First-principles data

Within r²SCAN, Co3Ge2 (No. 166) (remark: doubtful) is found to have a volume of the conventional unit cell (hexagonal axes, Z = 6) of 389.3 Å³ and a volume per atom of 12.98 Å³.
Within r2SCAN+U, TlNiP3O9 (R3) is found to have a volume of the conventional unit cell (hexagonal axes) of 641.8 Å³, a number of formula units Z of 3 and a volume per atom of 15.28 Å³.
Y3RhGa3Sn2 (P-62m) was studied in PET-MAD-S 1.6 (machine-learned potential), where its volume of the conventional unit cell (9 atoms) equals 195.3 Å³.
Within r2SCAN+rVV10, Y2Zn15Ga2 (No. 166) is found to have a volume of the conventional unit cell (hexagonal axes, 57 atoms) of 880.6 Å³.
NbAs (Fm-3m) was studied in GGA-PBE, where its volume of the conventional unit cell (Z = 4) equals 146.7 Å³.
La2Cu2Ga (Immm) was studied in r²SCAN, where its volume of the conventional unit cell equals 219.6 Å³ and its number of formula units Z equals 2.
Mo4Al3 (P6/mmm) was studied in HSE, where its volume of the conventional unit cell (7 atoms) equals 102.7 Å³.
Within GGA-PBE, InB3P4 (No. 215) is found to have a volume of the conventional unit cell (8 atoms) of 119.9 Å³.
Within r²SCAN, CoSbS (P213) is found to have a volume of the conventional unit cell of 198.4 Å³ and a number of atoms in the cell of 12.
Within PET-OMAD-S (machine-learned potential), Cd2SSe (No. 156) is found to have a volume of the conventional unit cell of 105.6 Å³, a number of formula units Z of 1 and a volume per atom of 26.40 Å³.
In4AlP5 (I-4) was studied in r²SCAN, where its volume of the conventional unit cell equals 491.2 Å³ and its number of formula units Z equals 2.
Rh2O3(II)-type Al2O3 was studied in r²SCAN, where its volume of the conventional unit cell (20 atoms) equals 166.4 Å³.
Within GGA-PBEsol, In8GaSi (P1) is found to have a volume of the conventional unit cell of 240.1 Å³, a number of formula units Z of 1 and a volume per atom of 24.01 Å³.
In2Sc3Ga2N7 (I4mm) was studied in r²SCAN, where its volume of the conventional unit cell equals 317.9 Å³ and its number of atoms in the cell equals 28.
Within HISS, Hf2Se (P63/mmc) is found to have a volume of the conventional unit cell of 124.5 Å³ and a number of atoms in the cell of 6.
Y2Sb (No. 129) was studied in GGA-PBEsol, where its volume of the conventional unit cell equals 163.2 Å³ and its number of atoms in the cell equals 6.